First-principles data

Formula  Space group  Case  Functional  Result
B0.969Al0.031As  F-43m  random alloy  HSE06  theoretical fundamental gap including spin–orbit effects 1.74 eV; theoretical bowing constant of the band gap 1.20 eV
Y₂₃AgAl₈O₄₈  Pm  -  HSE06  theoretical fundamental gap including spin–orbit effects 1.73 eV
PdCu₆Au₁₂  R-3  -  r2SCAN  theoretical fundamental gap including spin–orbit effects 0.00 eV
V₂Ni₅Ir₂  P-1  -  r2SCAN  theoretical fundamental gap including spin–orbit effects 0.00 eV
RbAgPuTe₂S  P2₁/m  -  r²SCAN+rVV10  theoretical fundamental gap including spin–orbit effects 0.00 eV
Ba4Se2IBr  P2/m  -  HSE06  theoretical fundamental gap including spin–orbit effects 0.00 eV
Sc₅SbTe₄  I4/m  -  r²SCAN+rVV10  theoretical fundamental gap including spin–orbit effects 0.00 eV
ZnAl₁₆Sn₇O₃₂  Pm  -  r²SCANh  theoretical fundamental gap including spin–orbit effects 4.46 eV; density ρ 3.88 g/cc; energy relative to the most stable decomposition products 113 meV atom⁻¹
NiZr₂Te₄  Cm  -  HSE06  theoretical fundamental gap including spin–orbit effects 0.00 eV
Ba₃BiRh₂O₉  P-3m1  -  r2SCAN  theoretical fundamental gap including spin–orbit effects 0.00 eV
PbMg₂₄Zn₇O₃₂  Pm-3m  -  HSE06  theoretical fundamental gap including spin–orbit effects 3.58 eV
Sr₂Au₉Al₃  C2/c  -  r2SCAN  theoretical fundamental gap including spin–orbit effects 0.00 eV